First-principles data

Formula; Symmetry; Case; Theory; Remark; Result
barium indium arsenide (Ba₁₁InAs₉); Iba2; -; r²SCAN+rVV10 shifted to the HSE06 gap; -; "calculated absorption threshold measured from the band-gap energy 0.12 eV; energy at which direct absorption first reaches 10 per micrometre 1.87 eV; direct optical absorption coefficient α at λ = 589 nm 20 per μm; η_max of an ideal 0.5 μm thick solar cell (direct transitions only) 28.0 %"
rock-salt BaO; Fm-3m; +0.8% uniaxial strain along [001]; GGA-PBEsol; -; volume 20.8 A^3/atom
intermetallic YMg₂Sn₂; Cmcm; -; r²SCAN; -; "partial DOS of Y 4d states at EF per eV and Y atom 0.51; partial DOS of Sn 5s states at EF per eV and Sn atom 0.032; partial DOS of Sn 5p states at EF per eV and Sn atom 0.29"
KCr(C2O4)2·2H2O; C2/m; -; r²SCAN+U shifted to the HSE06 gap; -; "static index of refraction (electronic only) 1.59; electronic dielectric constant 2.52; refractive index at 589 nm 1.61; Δn(λ → ∞) 0.317; optical anisotropy Δn (589 nm) 0.342; Abbe number 42"
strontium lead tin oxide (Sr₃Pb₃Sn₂O₂); R-3m; (2+2) SL; r²SCAN+rVV10; -; D(E) averaged from about 0.4 eV below to about 0.4 eV above EF 0.273 states/eV per atom
barium monogermanide; Cmcm; -; r²SCAN + SOC; The undoped crystal's own electrons and holes change the coefficient by 10 μV/K or more up to 10²⁰ per cm³ at 300 K, up to 10²¹ at 600 K and up to 10²¹ at 900 K, and the second set's often at heavier doping and lower temperature too. Those values, of which some even have their sign reversed, hang on the overlap, and on giving electrons and holes the same relaxation time. r2SCAN can close a real gap. HSE06 gives these bands no gap; "intrinsic carrier concentration ni at T = 300 K 3.2e+20 cm^-3; intrinsic carrier concentration ni at T = 600 K 3.8e+20 cm^-3; intrinsic carrier concentration ni at T = 900 K 4.8e+20 cm^-3"
cerium zinc nitride (CeZnN₂); R-3m; -; r²SCAN; -; "in-plane (ab) electron effective mass 7.1 m_0; electron effective mass along [001] 3.4 m_0"
cesium sodium iron fluoride (Cs₂NaFeF₆); Fm-3m; -; MACE-MPA-0 (machine-learned potential); -; "shear modulus (VRH average) 17.39 GPa; Young's modulus (Voigt–Reuss–Hill average) 45.14 GPa; elastic stiffness c11 50.04 GPa; elastic stiffness c12 30.71 GPa; elastic stiffness c44 25.76 GPa; Poisson's ratio (Voigt–Reuss–Hill average) 0.297"
LaB₂C₂; P4/mbm; hole transport; r²SCAN + SOC; The undoped crystal's own electrons and holes change the coefficient by 10 μV/K or more up to 10²¹ per cm³ at 300 K, up to 10²¹ at 600 K and up to 10²¹ at 900 K, and the second set's often at heavier doping and lower temperature too. Those values, of which some even have their sign reversed, hang on the overlap, and on giving electrons and holes the same relaxation time. r2SCAN can close a real gap; "Seebeck coefficient S at T = 300 K and doping concentration 1e+18 cm⁻³ -4 μV K⁻¹; Seebeck coefficient S at T = 300 K and doping concentration 1e+19 cm⁻³ -4 μV K⁻¹; Seebeck coefficient S at T = 300 K and doping concentration 1e+20 cm⁻³ -4 μV K⁻¹; Seebeck coefficient S at T = 300 K and doping concentration 1e+21 cm⁻³ -4 μV K⁻¹"
AuSe₆Cl₂; P-1; -; r²SCAN+rVV10; -; "average Bader charge of Au 0.45 e; average Bader charge of Se 0.10 e; average Bader charge of Cl -0.51 e"
AuCu3-type PrSn₃; -; -; r²SCAN; -; "imaginary part of the dielectric constant due to interband transitions at 0.5 eV 90; imaginary part of the dielectric constant due to interband transitions at 0.75 eV 38; imaginary part of the dielectric constant due to interband transitions at 1 eV 39; imaginary part of the dielectric constant due to interband transitions at 1.25 eV 42; imaginary part of the dielectric constant due to interband transitions at 1.5 eV 35; imaginary part of the dielectric constant due to interband transitions at 2 eV 21"
Ru2NbAl; Fm-3m; (100) surface, ending in NbAl over 2 Ru; r²SCAN; -; E_vac − EF 4.10 eV